Calculated properties

crystal; symmetry; method; result
Y4CBiSb; Cmcm; r²SCAN+rVV10; "ΔE_hull 27 meV/atom; energy of cohesion 5.25 eV/atom; DOS at E_F 0.72 per eV per atom; band-structure Sommerfeld coefficient γ_band 11.83 mJ/(mol K²); calculated density 6.41 g/cm3; DFT+SOC formation energy -0.896 eV/atom"
SrCaAu2; P4/mmm; r2SCAN meta-GGA; "ΔE_hull 51 meV/atom; energy of cohesion 3.47 eV/atom; DOS at E_F 0.66 per eV per atom; band-structure Sommerfeld coefficient γ_band 6.20 mJ/(mol K²); calculated density 8.50 g/cm3; DFT+SOC formation energy -0.786 eV/atom"
Ca2NiZn2P3; P63/mmc; r2SCAN meta-GGA; "ΔE_hull 31 meV/atom; energy of cohesion 3.64 eV/atom; DOS at E_F 0.25 per eV per atom; band-structure Sommerfeld coefficient γ_band 4.80 mJ/(mol K²); calculated density 4.08 g/cm3"
Sr2Zn3In4Ga; P-4m2; r2SCAN meta-GGA; "ΔE_hull 38 meV/atom; energy of cohesion 2.43 eV/atom; DOS at E_F 0.32 per eV per atom; band-structure Sommerfeld coefficient γ_band 7.6 mJ/(mol K²); calculated density 6.23 g/cm3"
Y3Ni8Sn; R3m; r2SCAN meta-GGA; "ΔE_hull 77 meV/atom; energy of cohesion 4.75 eV/atom; DOS at E_F 0.80 per eV per atom; band-structure Sommerfeld coefficient γ_band 22.6 mJ/(mol K²); calculated density 8.04 g/cm3; DFT+SOC formation energy -0.351 eV/atom"
Y2MgFe2; Cmmm; r2SCAN meta-GGA; "ΔE_hull 108 meV/atom; energy of cohesion 3.80 eV/atom; DOS at E_F 0.78 per eV per atom; band-structure Sommerfeld coefficient γ_band 9.25 mJ/(mol K²); calculated density 4.68 g/cm3"
Ti2Pd2Cu3; C2/m; r2SCAN meta-GGA; "ΔE_hull 60 meV/atom; energy of cohesion 4.51 eV/atom; DOS at E_F 0.52 per eV per atom; band-structure Sommerfeld coefficient γ_band 8.61 mJ/(mol K²); calculated density 8.60 g/cm3"
Nb4InC2O; P-6m2; r2SCAN meta-GGA; "ΔE_hull 104 meV/atom; energy of cohesion 6.67 eV/atom; DOS at E_F 0.35 per eV per atom; band-structure Sommerfeld coefficient γ_band 6.56 mJ/(mol K²); calculated density 7.96 g/cm3"
Ba3Zn2In3; Cmcm; r2SCAN meta-GGA; "ΔE_hull 57 meV/atom; energy of cohesion 2.47 eV/atom; DOS at E_F 0.67 per eV per atom; band-structure Sommerfeld coefficient γ_band 12.56 mJ/(mol K²); calculated density 5.74 g/cm3"
Hf4AgAu; P4/mmm; r2SCAN meta-GGA; "ΔE_hull 0.0 meV/atom; energy of cohesion 5.57 eV/atom; DOS at E_F 0.32 per eV per atom; band-structure Sommerfeld coefficient γ_band 4.56 mJ/(mol K²); calculated density 13.83 g/cm3; DFT+SOC formation energy -0.292 eV/atom"
Au10Al2Bi; Fmmm; r2SCAN meta-GGA; "ΔE_hull 65 meV/atom; energy of cohesion 3.46 eV/atom; DOS at E_F 0.30 per eV per atom; band-structure Sommerfeld coefficient γ_band 9.2 mJ/(mol K²); calculated density 15 g/cm3; DFT+SOC formation energy -0.096 eV/atom"
Mg2Pd5Al; Pbam; r2SCAN meta-GGA; "ΔE_hull 0.0 meV/atom; energy of cohesion 4.20 eV/atom; DOS at E_F 0.20 per eV per atom; band-structure Sommerfeld coefficient γ_band 3.84 mJ/(mol K²); calculated density 8.47 g/cm3"